First-principles data

PBE+D3(BJ) run on Se2S7 (P1) (remark: doubtful: the cell and its end members may not have kept one structure) finished: ΔE_mix vs. P3221 Se and P3221 S = 18.29 meV/atom